With r2SCAN, we obtain for monoclinic PdKCs7P in Pm, monoclinic a cell volume (20 atoms) of 1740 Å³.
With PBEsol+D3, we obtain for monoclinic Ba2SeSI2 in C2, monoclinic a cell volume (12 atoms) of 423.5 Å³.
Calculations on orthorhombic Sn3CuO4 in Fmm2, orthorhombic with PBE+D3(BJ) yield a volume of the unit cell (32 atoms) of 544.2 Å³.
With PBEsol, we obtain for Mg4AsSe2I in I-4 a volume of the unit cell (16 atoms) of 455.4 Å³.
With SCAN+rVV10, we obtain for rhombohedral Al2Ga3P2Sb3 in R3m, rhombohedral a unit cell volume (hexagonal axes) of 750.2 Å³ and a number of formula units Z of 3.
Calculations on V2CrMo3Mn6 in I4mm with PBEsol yield a conventional cell volume (24 atoms) of 289.5 Å³ and a volume per atom of 12.06 Å³.
Calculations on tetragonal ThSbNSe2 in P4/nmm, tetragonal with r2SCAN+rVV10 yield a cell volume of 238.4 Å³, a number of formula units Z of 2 and a volume per atom of 23.84 Å³.
Calculations on tetragonal Cd7S5Se2 in I-4m2, tetragonal with PBE+D3 yield a unit-cell volume (Z = 2) of 741.3 Å³ and a volume per atom of 26.48 Å³.
With HSE06, we obtain for MgLu2Zn in Fm-3m a unit-cell volume (16 atoms) of 379.4 Å³.
With SevenNet-0 (machine-learned potential), we obtain for GeZrO4 in P4/nbm a volume of the unit cell of 128.8 Å³ and a number of formula units Z of 2.
With mBEEF, we obtain for rhombohedral AgScTe2 in R3m, rhombohedral a unit-cell volume (hexagonal axes) of 351.9 Å³ and a number of atoms in the cell of 12.
With revPBE+D3, we obtain for AlB2-type chromium diboride a cell volume (3 atoms) of 22.14 Å³.